r2SCAN gives a (010)-oriented surface of GdRhIn2 in Cmcm (top layer Gd, then 2 In) a m_loc of the uppermost Gd sites of 7.10 μB.
r2SCAN+U predicts that a (110)-oriented surface of double perovskite Ba2CoMoO6 (top layer 2 O, then Ba2CoMoO2) has a m_loc of the uppermost Co sites of 2.45 μB.
r2SCAN+U+rVV10 gives a (11-20)-oriented surface of RbNiBr3 in P6_3/mmc (top layer a half-occupied layer of RbNiBr, then Br) a m_loc of the uppermost Ni sites of 1.62 μB.
r2SCAN gives a (101)-oriented surface of rutile-type RuO2 (top layer O, then Ru) a m_loc of the uppermost Ru sites of 0.61 μB.
r2SCAN predicts that a (110)-oriented surface of UIn3 in Pm-3m (top layer a half-occupied layer of In, then UIn) has a m_loc of the uppermost U sites of 2.76 μB.
r2SCAN gives a (100)-oriented surface of Sr8RhSi2O14 in C2 (top layer O, then O and Sr) a m_loc of the uppermost Rh sites of 0.53 μB.
r2SCAN gives a (100)-oriented surface of ScFeSi in Pnma (top layer Sc, then Fe) a m_loc of the uppermost Fe sites of 2.10 μB.
r2SCAN predicts that a (011)-oriented surface of CrN in Immm (top layer a half-occupied layer of N, then Cr) has a m_loc of the uppermost Cr sites of 1.99 μB.
r2SCAN+U predicts that a (010)-oriented surface of MnGa2F6 in C2/c (top layer 2 F, then 2 F) has a m_loc of the uppermost Mn sites of 4.14 μB.
r2SCAN predicts that the (131) surface of FeNi5 in Cmmm (ending in FeNi5 over FeNi5) has a m_loc of the uppermost Ni sites of 0.83 μB and a m_loc of the uppermost Fe sites of 3.23 μB.
r2SCAN+U gives a (10-10)-oriented surface of Al4Cr2O9 in P-3c1 (top layer O, then Al2O2) a m_loc of the uppermost Cr sites of 2.36 μB.
r2SCAN+U predicts that a (100)-oriented surface of LuV2O6 in P-1 (top layer O, then O and V) has a m_loc of the uppermost V sites of 0.72 μB.
r2SCAN predicts that the (111) surface of CrCoPt2 in P4/mmm (ending in CrCoPt2 over CrCoPt2) has a m_loc of the uppermost Co sites of 2.16 μB and a m_loc of the uppermost Cr sites of 3.44 μB.
r2SCAN+U gives a (001)-oriented surface of AgVP2O7 in P2_1/c (top layer 2 O, then P2O, 2 O and O) a m_loc of the uppermost V sites of 1.49 μB.
r2SCAN+U gives the (11-20) surface of La2CoFeO6 in R-3 (ending in 2 O over O) a m_loc of the uppermost Fe sites of 3.75 μB.
r2SCAN gives a (010)-oriented surface of CuNiS2 in Cmc2_1 (top layer S, then Ni) a m_loc of the uppermost Ni sites of 0.00 μB.
r2SCAN+rVV10 gives the (011) surface of C7H6CuMo2N4O7 in P-1 (ending in O (out of OH2) over 2 H (out of OH2) and N) a m_loc of the uppermost Cu sites of 0.60 μB.
r2SCAN+U gives a (10-2)-oriented surface of Sr2CoF6 in P2_1/c (top layer F, then F and Sr) a m_loc of the uppermost Co sites of 2.59 μB.
r2SCAN predicts that a (010)-oriented surface of Y2ScCrS6 in P2_1/c (top layer S, then S and Y) has a m_loc of the uppermost Cr sites of 2.62 μB.
r2SCAN+U+rVV10 predicts that a (22-1)-oriented surface of vivianite (Fe3(PO4)2·8H2O) (top layer 2 H (out of FePOH2), then H, O2H (out of O3H2), O (out of OH), H (out of OH), OH (out of O3H2), FePO (out of FePOH2) and OH2) has a m_loc of the uppermost Fe sites of 3.40 μB.
r2SCAN predicts that a (101)-oriented surface of NiPt in I4_1/amd (top layer Ni, then Pt) has a m_loc of the uppermost Ni sites of 1.14 μB and a m_loc of the uppermost Pt sites of 0.38 μB.
r2SCAN+U gives a (001)-oriented surface of monoclinic MnGeO3 (top layer O, then O and O) a m_loc of the uppermost Mn sites of 4.06 μB.
r2SCAN gives the (100) surface of Cu2WO5 in C2/m (ending in 2 O over Cu) a m_loc of the uppermost Cu sites of 0.59 μB.
r2SCAN predicts that a (10-10)-oriented surface of MnNb3Se6 in P6_322 (top layer a half-occupied layer of Nb2Se4, then MnNb2Se4) has a m_loc of the uppermost Mn sites of 4.04 μB.